Calculated properties

We ran DFT-r2SCAN on a random alloy of Nb0.75Mo0.25Pt in Pmma and found that its V/N is 15.9 Å³/atom.
When Mo3Fe2CuN in Fd-3m is calculated with DFT-r2SCAN, the V/N is 12.4 Å³/atom.
When ordered Hf$_{0.5}$Ti$_{0.5}$Au in P4mm, no. 99 is calculated with DFT-HSE06, the V/N is 18.1 Å³/atom.
We ran r²SCANh on ScBiO$_4$ in I4$_1$md, no. 109 and found that its V/N is 12.8 Å³/atom.